Computed values

Q: What does r²SCAN+rVV10 give for Sc3Te2Se2 (space group No. 12)?
A: The d_NN(Sc–Se) is 2.74 Å and the d_NN(Sc–Te) is 2.86 Å.

Q: What does r²SCAN and r²SCAN+rVV10 give for CsHoSiS4 (space group No. 19)?
A: The static dielectric constant ε_0 is 8.9.

Q: What does r²SCAN+rVV10 give for an Im-3m V(100)/Fm-3m MgO(100) stack?
A: The d_min (film–substrate) is 2.10 Å and the interface dipole Δ is 2.55 eV.

Q: What does PET-MAD-S 1.6 (machine-learned potential) give for ordered AlAs0.8Sb0.2 (space group No. 44) (biaxial ε_∥ = +2.4%, (001) plane)?
A: The strain energy is 8.218 meV per atom and the half-trace of the in-plane stress tensor (compression negative) is 2.220 GPa.

Q: What does r²SCAN give for Ti7Mn2 (space group No. 12)?
A: The 44 component of the elastic stiffness tensor in Voigt notation is 38.7 GPa, the 55 component of the elastic stiffness tensor in Voigt notation is 58.9 GPa, the 66 component of the elastic stiffness tensor in Voigt notation is 60.7 GPa, the 15 component of the elastic stiffness tensor in Voigt notation is -16.4 GPa, the 25 component of the elastic stiffness tensor in Voigt notation is 4.5 GPa and the 35 component of the elastic stiffness tensor in Voigt notation is 10.4 GPa.

Task: estimate the r²SCAN result for Ba2Mg7F18 (space group No. 2).
Answer: 24 component of the elastic stiffness tensor in Voigt notation -6.1 GPa, 25 component of the elastic stiffness tensor in Voigt notation 1.7 GPa, 26 component of the elastic stiffness tensor in Voigt notation -6.3 GPa, 34 component of the elastic stiffness tensor in Voigt notation 2.6 GPa, 35 component of the elastic stiffness tensor in Voigt notation -5.7 GPa and 36 component of the elastic stiffness tensor in Voigt notation 2.2 GPa

Task: estimate the r²SCAN+rVV10 with HSE06 band edges result for Sc vacancy in BiScS3 (space group P21/m) (remark: further charges may be stable).
Answer: transition level ε(3+/+) measured from the VBM 0.16 eV, transition level ε(3+/+) measured down from the CBM 1.65 eV, transition level ε(+/-) measured from the VBM 0.42 eV, transition level ε(+/-) measured down from the CBM 1.39 eV, transition level ε(-/3-) measured from the VBM 0.54 eV and transition level ε(-/3-) measured down from the CBM 1.28 eV

Task: estimate the r²SCAN result for MoRuRhPt (space group No. 47).
Answer: main component V_zz of the EFG tensor at Rh 1.94 ×10²¹ V/m²